| compound | space group | system | method | remark | result |
|---|---|---|---|---|---|
| AuGaSiO5 | Pnma | - | r2SCAN | - | mass density 5.67 g cm⁻³; energy above the convex hull of competing phases 115 meV atom⁻¹; energy of cohesion 4.86 eV atom⁻¹ |
| AgMoSSb | P6_3mc, hexagonal | - | r2SCAN+rVV10 | - | bulk modulus K 92 GPa |
| Br6Cs2InNa | Fm-3m, cubic | - | PBEsol | - | CBM effective mass 0.31 m_0 |
| SeSnTe2Y4 | P2/m, monoclinic | - | r2SCAN+rVV10 | - | ħω_p (intraband, unscreened) 3.66 eV; minimum Drude plasma frequency over polarization directions 3.18 eV; lowest plasmon excitation energy 15.76 eV; total solar absorptance of an opaque surface 59 %; daylight transmittance of a 10 nm film 47 %; width of the hyperbolic region 0.00 eV |
| CuAu-ordered GaInP2 | P-4m2, tetragonal | - | r2SCAN + SOC | - | intrinsic Seebeck coefficient at 900 K with DOS scattering -716 μV/K |
| AgAlCaF6 | P-31c, trigonal | holes | r2SCAN + SOC | The holes are so heavy that they may hop rather than move in bands, which the calculation assumes | thermopower at 600 K for a doping level of 1e+18 cm⁻³ 857 μV/K; thermopower at 600 K for a doping level of 1e+19 cm⁻³ 659 μV/K; thermopower at 600 K for a doping level of 1e+20 cm⁻³ 460 μV/K; thermopower at 600 K for a doping level of 1e+21 cm⁻³ 261 μV/K |
| Y3ScGe2C | Immm | - | r2SCAN | - | absolute value of eQV_zz/h at the germanium nucleus 22.1 MHz; highest nuclear quadrupole resonance frequency of germanium 3.45 MHz; EFG tensor eigenvalue Vzz for C 1.16 ×10²¹ V/m²; EFG asymmetry parameter η at the C site 0.08 |
| CuNi2Ti2 | P4/mbm, tetragonal | - | r2SCAN | - | average atomic basin volume of titanium from Bader analysis 9.8 Å³; average atomic basin volume of nickel from Bader analysis 15.5 Å³; average atomic basin volume of copper from Bader analysis 15.6 Å³ |
| C24H30Cl2N6Pd | P-1, triclinic | - | r2SCAN+rVV10 | - | nearest-neighbour H–C distance 1.08 Å; nearest-neighbour N–C distance 1.34 Å; shortest C–C bond length 1.35 Å; nearest-neighbour Pd–C distance 2.02 Å; nearest-neighbour Pd–Cl distance 2.33 Å |
| C26H24Cd2N6O14 | P-1, triclinic | - | r2SCAN+rVV10 | - | single-crystal elastic constant C11 31.6 GPa; single-crystal elastic constant C12 10.8 GPa; single-crystal elastic constant C13 13.3 GPa; single-crystal elastic constant C22 35.1 GPa; single-crystal elastic constant C23 7.8 GPa; single-crystal elastic constant C33 13.9 GPa |
| CeGe2Li | Pnma, orthorhombic | - | r2SCAN | metallic, and in good metals electrons carry most of the heat | Pugh's ratio B/G 1.26; longitudinal speed of sound 4.49 km s⁻¹; shear wave velocity 2.79 km s⁻¹; mean sound velocity vm 3.07 km s⁻¹; θ_Debye 332 K; κL,min 0.74 W/(m K) |
| Ge6H22N2O6P2 | P21/c | - | optB86b-vdW | - | computed lowest direct band-gap energy E_dir 3.757 eV |